We ran HSE06 with spin-orbit coupling where it matters, at 300 K on Al2SrTe4 [I422] and found that its HSE06 hole DOS mass is 0.68 m_0.